First-principles data

lead tin telluride PbSnTe<sub>2</sub> [R3m], holes by r2SCAN + spin-orbit coupling (remark: The undoped crystal's own electrons and holes change the coefficient by 10 μV/K or more up to 10¹⁹ per cm³ at 300 K, up to 10²⁰ at 600 K and up to 10²⁰ at 900 K, and the second set's often at heavier doping and lower temperature too. Those values, of which some even have their sign reversed, hang on the gap, and on giving electrons and holes the same relaxation time. r2SCAN usually makes a gap too narrow. HSE06 gives these bands a gap of 0.16 eV) => Seebeck coefficient at 600 K (doping 1e+18 per cm³) -34 μV/K, Seebeck coefficient at 600 K (doping 1e+20 per cm³) 142 μV/K, Seebeck coefficient at 600 K (doping 1e+21 per cm³) 51 μV/K
scheelite-type barium tungstate, holes by HSE06 + spin-orbit coupling => Seebeck coefficient at 600 K (doping 1e+18 per cm³) 825 μV/K, Seebeck coefficient at 600 K (doping 1e+19 per cm³) 627 μV/K, Seebeck coefficient at 600 K (doping 1e+20 per cm³) 429 μV/K, Seebeck coefficient at 600 K (doping 1e+21 per cm³) 234 μV/K
scandium indium selenide ScInSe<sub>2</sub> [R-3m], electrons in the conduction band by HSE06 + spin-orbit coupling => Seebeck coefficient at 600 K (doping 1e+19 per cm³) -443 μV/K, Seebeck coefficient at 600 K (doping 1e+20 per cm³) -264 μV/K, Seebeck coefficient at 600 K (doping 1e+21 per cm³) -119 μV/K
sulfoapatite Ba<sub>10</sub>P<sub>6</sub>O<sub>24</sub>S, electrons in the conduction band by r2SCAN + spin-orbit coupling => Seebeck coefficient at 600 K (doping 1e+18 per cm³) -630 μV/K, Seebeck coefficient at 600 K (doping 1e+19 per cm³) -432 μV/K, Seebeck coefficient at 600 K (doping 1e+20 per cm³) -238 μV/K, Seebeck coefficient at 600 K (doping 1e+21 per cm³) -55 μV/K
gallium aluminum antimonide Ga<sub>4</sub>AlSb<sub>5</sub> [R3m], holes by r2SCAN + spin-orbit coupling (remark: The undoped crystal's own electrons and holes change the coefficient by 10 μV/K or more up to 10¹⁸ per cm³ at 600 K and up to 10¹⁹ at 900 K, and the second set's often at heavier doping and lower temperature too. Those values, of which some even have their sign reversed, hang on the gap, and on giving electrons and holes the same relaxation time. r2SCAN usually makes a gap too narrow. HSE06 gives these bands a gap of 0.76 eV) => Seebeck coefficient at 600 K (doping 1e+18 per cm³) 434 μV/K, Seebeck coefficient at 600 K (doping 1e+19 per cm³) 289 μV/K, Seebeck coefficient at 600 K (doping 1e+20 per cm³) 121 μV/K
ZnMg<sub>2</sub>SeS<sub>2</sub> [Cmc2<sub>1</sub>], holes by r2SCAN + spin-orbit coupling => Seebeck coefficient at 600 K (doping 1e+18 per cm³) 704 μV/K, Seebeck coefficient at 600 K (doping 1e+19 per cm³) 506 μV/K, Seebeck coefficient at 600 K (doping 1e+20 per cm³) 312 μV/K, Seebeck coefficient at 600 K (doping 1e+21 per cm³) 144 μV/K
intermetallic DyMgIn [P-62m], holes by DFT-HSE06 => Seebeck coefficient at 600 K (doping 1e+18 per cm³) -21 μV/K, Seebeck coefficient at 600 K (doping 1e+19 per cm³) -21 μV/K, Seebeck coefficient at 600 K (doping 1e+20 per cm³) -21 μV/K, Seebeck coefficient at 600 K (doping 1e+21 per cm³) 25 μV/K
magnesium tetraphosphide [P2<sub>1</sub>/c], electrons in the conduction band by HSE06 + spin-orbit coupling => Seebeck coefficient at 600 K (doping 1e+18 per cm³) -566 μV/K, Seebeck coefficient at 600 K (doping 1e+19 per cm³) -369 μV/K, Seebeck coefficient at 600 K (doping 1e+20 per cm³) -183 μV/K, Seebeck coefficient at 600 K (doping 1e+21 per cm³) -45 μV/K
luzonite-type GaIn<sub>3</sub>As<sub>4</sub> [P-43m], holes by HSE06 + spin-orbit coupling => Seebeck coefficient at 600 K (doping 1e+18 per cm³) 523 μV/K, Seebeck coefficient at 600 K (doping 1e+19 per cm³) 359 μV/K, Seebeck coefficient at 600 K (doping 1e+20 per cm³) 182 μV/K, Seebeck coefficient at 600 K (doping 1e+21 per cm³) 74 μV/K
BeCaB<sub>2</sub>O<sub>5</sub> [P2<sub>1</sub>/c], electrons in the conduction band by r2SCAN + spin-orbit coupling => Seebeck coefficient at 600 K (doping 1e+18 per cm³) -585 μV/K, Seebeck coefficient at 600 K (doping 1e+19 per cm³) -388 μV/K, Seebeck coefficient at 600 K (doping 1e+20 per cm³) -205 μV/K, Seebeck coefficient at 600 K (doping 1e+21 per cm³) -87 μV/K
C6H4AgN5 [P-1], mobile electrons by r2SCAN + spin-orbit coupling (remark: The electrons are so heavy that they may hop rather than move in bands, which the calculation assumes) => Seebeck coefficient at 600 K (doping 1e+18 per cm³) -748 μV/K, Seebeck coefficient at 600 K (doping 1e+19 per cm³) -550 μV/K, Seebeck coefficient at 600 K (doping 1e+20 per cm³) -351 μV/K, Seebeck coefficient at 600 K (doping 1e+21 per cm³) -147 μV/K
calcium hafnium sulfide [Pnma], holes by HSE06 + spin-orbit coupling => Seebeck coefficient at 600 K (doping 1e+18 per cm³) 544 μV/K, Seebeck coefficient at 600 K (doping 1e+19 per cm³) 350 μV/K, Seebeck coefficient at 600 K (doping 1e+20 per cm³) 185 μV/K, Seebeck coefficient at 600 K (doping 1e+21 per cm³) 91 μV/K
Ga<sub>4</sub>HgAs<sub>4</sub>S [R3m], holes by r2SCAN + spin-orbit coupling (remark: The undoped crystal's own electrons and holes change the coefficient by 10 μV/K or more up to 10¹⁸ per cm³ at 900 K, and the second set's often at heavier doping and lower temperature too. Those values hang on the gap, and on giving electrons and holes the same relaxation time. r2SCAN usually makes a gap too narrow. HSE06 gives these bands a gap of 1.01 eV) => Seebeck coefficient at 600 K (doping 1e+18 per cm³) 500 μV/K, Seebeck coefficient at 600 K (doping 1e+19 per cm³) 313 μV/K, Seebeck coefficient at 600 K (doping 1e+20 per cm³) 159 μV/K, Seebeck coefficient at 600 K (doping 1e+21 per cm³) 71 μV/K
BaSn [Cmcm], electrons by HSE06 + spin-orbit coupling => Seebeck coefficient at 600 K (doping 1e+18 per cm³) -6 μV/K, Seebeck coefficient at 600 K (doping 1e+19 per cm³) -6 μV/K, Seebeck coefficient at 600 K (doping 1e+20 per cm³) -8 μV/K, Seebeck coefficient at 600 K (doping 1e+21 per cm³) -33 μV/K
BiScO4 [Cmmm], electrons by HSE06 + spin-orbit coupling => Seebeck coefficient at 600 K (doping 1e+18 per cm³) -426 μV/K, Seebeck coefficient at 600 K (doping 1e+19 per cm³) -234 μV/K, Seebeck coefficient at 600 K (doping 1e+20 per cm³) -84 μV/K
cadmium hexacyanoruthenate(II) [P-31m], electrons in the conduction band by HSE06 + spin-orbit coupling => Seebeck coefficient at 600 K (doping 1e+18 per cm³) -569 μV/K, Seebeck coefficient at 600 K (doping 1e+19 per cm³) -373 μV/K, Seebeck coefficient at 600 K (doping 1e+20 per cm³) -194 μV/K, Seebeck coefficient at 600 K (doping 1e+21 per cm³) -103 μV/K
HgAg<sub>2</sub>GeTe<sub>3</sub>Se [Cm], holes by r2SCAN + spin-orbit coupling (remark: The undoped crystal's own electrons and holes change the coefficient by 10 μV/K or more up to 10¹⁸ per cm³ at 300 K, up to 10¹⁹ at 600 K and up to 10²⁰ at 900 K, and the second set's often at heavier doping and lower temperature too. Those values, of which some even have their sign reversed, hang on the gap, and on giving electrons and holes the same relaxation time. r2SCAN usually makes a gap too narrow. HSE06 gives these bands a gap of 0.38 eV) => Seebeck coefficient at 600 K (doping 1e+18 per cm³) -76 μV/K, Seebeck coefficient at 600 K (doping 1e+19 per cm³) 77 μV/K, Seebeck coefficient at 600 K (doping 1e+20 per cm³) 168 μV/K, Seebeck coefficient at 600 K (doping 1e+21 per cm³) 86 μV/K
Sr<sub>3</sub>Ge<sub>2</sub>B<sub>6</sub>O<sub>16</sub> [P-1], electrons in the conduction band by HSE06 + spin-orbit coupling => Seebeck coefficient at 600 K (doping 1e+18 per cm³) -516 μV/K, Seebeck coefficient at 600 K (doping 1e+19 per cm³) -320 μV/K, Seebeck coefficient at 600 K (doping 1e+20 per cm³) -142 μV/K, Seebeck coefficient at 600 K (doping 1e+21 per cm³) -33 μV/K
calcium copper scandium selenide CaCuScSe<sub>3</sub> [P2<sub>1</sub>/m], holes by HSE06 + spin-orbit coupling => Seebeck coefficient at 600 K (doping 1e+18 per cm³) 622 μV/K, Seebeck coefficient at 600 K (doping 1e+19 per cm³) 424 μV/K, Seebeck coefficient at 600 K (doping 1e+20 per cm³) 230 μV/K, Seebeck coefficient at 600 K (doping 1e+21 per cm³) 53 μV/K
magnesium indium fluoride MgInF<sub>3</sub> [C2/m], electrons in the conduction band by r2SCAN + spin-orbit coupling => Seebeck coefficient at 600 K (doping 1e+18 per cm³) -680 μV/K, Seebeck coefficient at 600 K (doping 1e+19 per cm³) -482 μV/K, Seebeck coefficient at 600 K (doping 1e+20 per cm³) -287 μV/K, Seebeck coefficient at 600 K (doping 1e+21 per cm³) -109 μV/K
silver magnesium fluoride AgMg<sub>2</sub>F<sub>5</sub> [Cmcm], holes by HSE06 + spin-orbit coupling => Seebeck coefficient at 600 K (doping 1e+18 per cm³) 799 μV/K, Seebeck coefficient at 600 K (doping 1e+19 per cm³) 600 μV/K, Seebeck coefficient at 600 K (doping 1e+20 per cm³) 402 μV/K, Seebeck coefficient at 600 K (doping 1e+21 per cm³) 203 μV/K
barium metatantalate [Pbam], holes by HSE06 + spin-orbit coupling => Seebeck coefficient at 600 K (doping 1e+18 per cm³) 751 μV/K, Seebeck coefficient at 600 K (doping 1e+19 per cm³) 553 μV/K, Seebeck coefficient at 600 K (doping 1e+20 per cm³) 357 μV/K, Seebeck coefficient at 600 K (doping 1e+21 per cm³) 170 μV/K
Bi2Hg3S2Cl8 [C2/m], electrons by HSE06 + spin-orbit coupling => Seebeck coefficient at 600 K (doping 1e+18 per cm³) -689 μV/K, Seebeck coefficient at 600 K (doping 1e+19 per cm³) -490 μV/K, Seebeck coefficient at 600 K (doping 1e+20 per cm³) -292 μV/K, Seebeck coefficient at 600 K (doping 1e+21 per cm³) -92 μV/K
ZrNb3O6 [R-3], electrons by HSE06 + spin-orbit coupling => Seebeck coefficient at 600 K (doping 1e+18 per cm³) -752 μV/K, Seebeck coefficient at 600 K (doping 1e+19 per cm³) -553 μV/K, Seebeck coefficient at 600 K (doping 1e+20 per cm³) -354 μV/K, Seebeck coefficient at 600 K (doping 1e+21 per cm³) -149 μV/K